First-principles data

* Cu₂Ga₃NiScZr₂ (Amm2, #38): r2SCAN partial DOS of Sc 3d states at EF per eV and Sc atom 0.98, partial DOS of Zr 4d states at EF per eV and Zr atom 1.28, partial DOS of Ni 3d states at EF per eV and Ni atom 0.37, partial DOS of Cu 3d states at EF per eV and Cu atom 0.16, partial DOS of Ga 4s states at EF per eV and Ga atom 0.014, partial DOS of Ga 4p states at EF per eV and Ga atom 0.34
* PbCdOS (P63mc): r2SCAN shifted to the HSE06 gap direct absorption onset at α = 1 μm⁻¹ 2.86 eV, calculated energy difference ΔE (absorption onset minus band gap) 0.14 eV, direct absorption onset at α = 10 μm⁻¹ 3.22 eV, optical absorption coefficient for vertical transitions at a wavelength of 589 nm 0.00 per μm, theoretical maximum power conversion efficiency of a 0.5 μm thick solar cell from direct absorption 5.8 %
* AlCaIrSi₂ (I-4m2, #119): r2SCAN maximum ρλ over the transport axes 31.7 ×10⁻¹⁶ Ω m²
* C₁₂H₈N₂O₉P₂VZn₂ (P-1, #2): r2SCAN+rVV10 average Bader volume per O atom 16.5 Å³
* Sc4Ni2RuGa (R-3m): r2SCAN magnitude of the Ru quadrupole coupling constant 15.4 MHz, max. NQR freq. (Ru) 4.62 MHz, Vzz at the Ga nucleus -0.17 ×10²¹ V/m², (Vxx − Vyy)/Vzz at the Ga site 0.00, magnitude of the Ga quadrupole coupling constant 0.689 MHz, max. NQR freq. (Ga) 0.344 MHz
* As₄Ca₃Cu₃O₁₆ (P2₁/c, #14): r2SCAN+U average Bader volume per Ca atom 12.3 Å³, average Bader volume per Cu atom 10.3 Å³, average Bader volume per As atom 7.7 Å³, average Bader volume per O atom 15.3 Å³
* BrClCu₂ (I-42d, #122): r2SCAN energy above the convex hull 53 meV per atom, E_coh per atom 3.04 eV per atom, volumetric mass density 4.83 g/cc
* strontium tantalum oxynitride (Cc, #9), at 300 K: r2SCAN a-axis lattice thermal conductivity 5.0 W/(m K), lattice thermal conductivity along [010] 3.9 W/(m K), c-axis lattice thermal conductivity 4.8 W/(m K)
* AlSbTi₆ (Amm2, #38): r2SCAN stiffness coefficient c11 232 GPa, stiffness coefficient c12 79.6 GPa, stiffness coefficient c13 64.6 GPa, stiffness coefficient c22 184 GPa, stiffness coefficient c23 83.1 GPa, stiffness coefficient c33 210 GPa
* ClNdSe (Pnma, #62): r2SCAN+rVV10 density-of-states mass of conduction electrons 2.8 m_e, effective density of states in the conduction band at room temperature 1.2e+20 per cm³, energy separation to the next conduction band 0.07 eV, hole effective mass 0.52 m_e, m*_DOS,h 1.4 m_e, 300 K effective density of valence-band states NV 4.1e+19 per cm³
* PtSe₆Sn₂ (C2/m, #12), +2% biaxial strain in the (001) plane, other dimensions held: r2SCAN+rVV10 E_strain 5.762 meV per atom, mean in-plane normal stress in the tension-positive convention 1.839 GPa
* Rh2ZnMg (P4/mmm): AM05 atomic volume 14 A^3/atom